First-principles data

Compound  Space group  Functional  Magnetic moment [μB/formula unit]
B3 Ta1 Ti1  Cmcm  DFT-r2SCAN  0.00